First-principles data

With DFT-r2SCAN, we obtain for tetragonal Co2DyGe2 (I4/mmm) a mean phonon frequency (Dy) of 96 cm-1, a mean phonon frequency (Co) of 211 cm-1 and a mean phonon frequency (Ge) of 199 cm-1.

With DFT-r2SCAN, we obtain for Ca$_2$BN (C2/m, monoclinic) a formation energy of -0.82 eV/atom.

Calculations on cubic NaCl(100)/cubic RuS$_2$(100) with r²SCAN+rVV10 yield a work of separation of 0.649 J/m², a shortest distance across of 2.67 Å and an interface dipole of -1.52 eV.

With DFT-r2SCAN, we obtain for diffusion of interstitial nickel in wurtzite aluminum nitride (2+ charge state, unpaired electrons: 2) a migration barrier (within the (0 0 1) plane) of 1.84 eV and a upper bound on the migration barrier (in all three dimensions) of 2.36 eV.

With r²SCAN+rVV10, we obtain for Ba4As2P (I-42d) a nearest neighbours (Ba–P) of 3.25 Å and a nearest neighbours (Ba–As) of 3.28 Å.

Calculations on SnFeBi$_2$O$_6$ (P2$_1$/c, monoclinic) with r²SCAN+U yield a shear modulus of 56.5 GPa, a Young's modulus of 150 GPa, a Poisson ratio of 0.33, a density of 8.77 g/cm³, a hydrostatic bulk modulus of 146 GPa and a universal anisotropy index of 0.36.

With DFT-r2SCAN, we obtain for In$_3$PtY$_3$Ge$_2$ (P-62m, hexagonal) (remark: metallic, and in good metals electrons carry most of the heat) a bulk over shear modulus of 2.27, a longitudinal sound speed of 4.11 km/s, a transverse sound speed of 2.16 km/s, a mean sound speed of 2.42 km/s, a Debye temperature of 256 K and a minimum lattice thermal conductivity of 0.59 W/(m K).

Calculations on La4InGa3O12 (P-1) with SevenNet-l3i5 (machine-learned potential) yield a bulk modulus of 150 GPa.

With DFT-HSE06, we obtain for PdAu2Zn2 (R-3m) a lowest optical phonon at the zone centre (negative if imaginary) of 91.39 cm⁻¹.

With r²SCAN+rVV10 shifted to the HSE06 gap, we obtain for GaNa$_{2}$Se$_{4}$Tl (I$\bar{4}$2m, #121) a calculated onset above band gap of 0.38 eV, an onset of direct absorption at 10 per μm of 2.59 eV, a direct absorption at 589 nm of 0.00 per μm and an efficiency of an ideal solar cell 0.5 μm thick by direct absorption of 12.3 %.

With r²SCAN with HSE06 band edges, we obtain for Ti on Ta's site in SnTa2O6 (C2/c) (remark: further charges may be stable) a unpaired electrons (charge -1) of 0.00 and a unpaired electrons (charge -2) of 1.

Calculations on SnZnZr$_4$C$_2$ (P-6m2, hexagonal) with DFT-r2SCAN yield a calculated band gap with spin-orbit coupling of 0.00 eV.